Computed values

SrHCl (space group P4/nmm) was studied in r2SCAN+D3, where its unit-cell volume (Z = 2) equals 115.3 Å³. Within PBEsol, Cu2InScO4 (space group C2/m) is found to have a conventional cell volume of 211.1 Å³ and a number of atoms in the cell of 16. Within r2SCAN, Sc3Zn2Al2 (space group C2/m) is found to have a cell volume V (14 atoms) of 255.5 Å³. In4S2Se3Te (space group Pm) was studied in LDA, where its cell volume (10 atoms) equals 250.1 Å³.